Simulation summary

We ran r2SCAN+rVV10 with HSE06 band edges on P21/c Ba2TiO4(10-1) on Pca21 ZrO2(110) and found that its VBM of the film relative to the substrate is 0.21 eV and its CBM of the film relative to the substrate is 0.47 eV. When triclinic Al1 Cu2 O1 Se3 Tl1 (P1) is calculated with SevenNet-0 (machine-learned potential), the lowest optical phonon frequency at Γ (imaginary shown as negative) is 43.51 cm-1. When a Be dopant on a Si site in B20 CoSi (12.5% Be doping) is calculated with PBEsol+DMFT, the maximum dynamically screened moment of a d shell in the paramagnetic state is 0.173 Bohr magnetons and the maximum short-time (τ = 0) d-shell moment is 1.292 Bohr magnetons. When Ti4AgGaC2 (P63/mmc) is calculated with DFT-r2SCAN, the real relative permittivity (n² − k²) at 633 nm is 3.7 and the Im(ε) at 633 nm is 14. When tetragonal ordered Ge0.75Sn0.25Se0.25Te0.75 (P4/mmm) is calculated with DFT-HSE06, the formation energy per atom is -0.1 eV/atom. We ran DFT-r2SCAN on orthorhombic Cu2 Hf2 Sn1 (Cmmm) and found that its real relative permittivity (n² − k²) at 633 nm is 4.5 and its Im(ε) at 633 nm is 23. When rhombohedral Mg1 O6 Sb1 Sr2 (R-3) is calculated with DFT-r2SCAN, the free-carrier plasma energy without interband screening is 1.70 eV, the smallest eigenvalue of the unscreened plasma frequency tensor is 1.62 eV, the lowest plasmon energy is 1.62 eV, the energy width of the transparent range above the plasmon is 4.79 eV, the absorptance averaged over the solar spectrum in the opaque limit is 82 % and the luminous transmittance of a 10 nm thick film is 98 %. We ran r2SCAN+rVV10 on Cs2CeAg2Te4 (C2/m) and found that its EFG tensor eigenvalue Vzz for Cs is -4.73 ×10²¹ V/m², its asymmetry parameter η of the Cs EFG tensor is 0.06, its magnitude of the Cs quadrupole coupling constant is 0.392 MHz, its highest ν_NQR(Cs) is 0.084 MHz, its EFG tensor eigenvalue Vzz for Ag is -1.16 ×10²¹ V/m² and its asymmetry parameter η of the Ag EFG tensor is 0.38. We ran r2SCAN+rVV10 on C16H8BrClF3NO (P-1) and found that its per-atom electron population of the occupied C(2p) states is 2.6, its DOS-weighted average of E − E_VBM over occupied C 2p states is -5.58 eV, its per-atom electron population of the occupied H(1s) states is 0.7, its DOS-weighted average of E − E_VBM over occupied H 1s states is -6.37 eV, its per-atom electron population of the occupied O(2p) states is 4.2 and its DOS-weighted average of E − E_VBM over occupied O 2p states is -6.39 eV. We ran DFT-r2SCAN on Gd2Pd2O7 pyrochlore and found that its ΔE_hull is 0.0 meV per atom, its cohesive energy Ec is 5.36 eV/atom and its density ρ is 7.93 g/cm3. When tetragonal ordered Cd0.8Zn0.2S (I-4m2) (-2.4% (001) biaxial strain) is calculated with DFT-PBEsol, the average volume per atom is 23 A^3/atom. When monoclinic C1 Ga3 N3 Si1 (Pm) is calculated with MS-B86bl, the formation energy per atom is -0.4 eV/atom. We ran DFT-PBEsol on YIn2AlN4 (P4/mmm) (remark: doubtful: the gap is so narrow that the bands may be inverted) and found that its direction-averaged hole mass mh (harmonic mean) is 0.438 m_0. We ran DFT-r2SCAN on trigonal As2 Cu1 Ni1 (P-3m1) and found that its imaginary part of the interband dielectric function at 3 eV is 9.8 and its imaginary part of the interband dielectric function at 5 eV is 6.7. We ran DFT-PBEsol on GdOH (R-3m) (+3% biaxial strain in the (0001) plane) and found that its out-of-plane strain ε⊥ for the (0001) orientation is -2.050 %. When orthorhombic Ba1 La1 N1 O1 (Pca21) (at 300 kelvin) is calculated with DFT-r2SCAN, the lattice component of thermal conductivity (κl) is 5.6 W m⁻¹ K⁻¹, the κL (isotopically pure) is 5.7 W m⁻¹ K⁻¹, the lattice thermal conductivity including grain-boundary scattering (100 nm grains) is 4.0 W m⁻¹ K⁻¹, the phonon thermal diffusivity is 3.5 mm²/s, the constant-volume heat capacity is 1.59 MJ/(m³ K) and the heat-capacity-weighted anharmonic linewidth (% of frequency) is 3.0. When a Sb dopant on a S site (6-fold site) in monoclinic Ag1 Cs1 S3 (C2/c) (on 1 of 24 sublattice sites) is calculated with DFT-PBEsol, the M_tot per cell is 1 Bohr magnetons and the maximum spin magnetic moment on a single atom is 0.213 Bohr magnetons. We ran HSE06+SOC on monoclinic In4 N12 P6 S1 (Cm) and found that its intrinsic carrier density at 900 K is 3.5e+16 cm⁻³. When hexagonal B1 Ba1 Pt4 (P6/mmm) is calculated with DFT-r2SCAN, the dip position in the reflection spectrum is 420 nm and the R at the reflectance dip is 46 %. When Cmcm HfSi2(021) deposited on P63/mmc Cr2AlC(0001) is calculated with r2SCAN+rVV10, the interfacial work of separation is 4.46 J m⁻², the shortest nearest-neighbor distance across the interface is 2.24 Å and the CPD is 0.20 eV. We ran DFT-r2SCAN on tetragonal Ru4 Ta1 Y3 (P4/mmm) and found that its average Bader charge of Y is 1.50 e, its average Bader charge of Ta is 1.30 e and its average Bader charge of Ru is -1.45 e. When tetragonal Ca1 La2 Te4 (I-42d) (at 600 kelvin) is calculated with r2SCAN+rVV10, the κ_lat (a axis) is 0.57 W m⁻¹ K⁻¹, the lattice thermal conductivity along [010] is 0.57 W m⁻¹ K⁻¹ and the κ_lat (c axis) is 0.59 W m⁻¹ K⁻¹. We ran r2SCAN+U+rVV10 on monoclinic Cl6 Mn1 Ti1 Tl1 (Cc) and found that its ΔE_hull is 24 meV per atom, its density ρ is 3.47 g/cm3 and its ΔEf with SOC is -1.621 eV/atom. When monoclinic Co1 Cu2 O5 Si1 (C2/m) is calculated with r2SCAN+U, the G is 42 GPa and the E is 112 GPa.